Calculated properties

| Formula | Space group | Theory | Result |
|---|---|---|---|
| Zr3Se4Te2 | P-3m1 | rev-vdW-DF2 | cell volume (9 atoms) 241.0 Å³; volume per atom 26.78 Å³ |
| diamond cubic Si | Fd-3m | LDA | cell volume 158.0 Å³; number of atoms in the cell 8 |
| GdTh2As2Te | P63/mmc | GGA-PBE | cell volume 338.3 Å³; number of atoms in the cell 12; volume per atom 28.19 Å³ |
| C6H12N2Te4Sn | C2/c | r2SCAN+rVV10 | cell volume 1485 Å³; number of atoms in the cell 100; volume per atom 14.85 Å³ |
| Ca2ZnNBi | P21/m | GGA-PBEsol | cell volume (Z = 2) 220.5 Å³ |
| hafnium nickel silicide Hf2NiSi2 | C2/m | GGA-PBEsol | cell volume 305.2 Å³; number of atoms in the cell 20 |
| barium indium aluminum telluride BaInAlTe4 | I222 | r2SCAN+rVV10 | cell volume 506.7 Å³; number of formula units Z 2 |
| cadmium aluminum indium oxide CdAlInO4 | Imma | HSE | cell volume (Z = 4) 337.6 Å³; volume per atom 12.06 Å³ |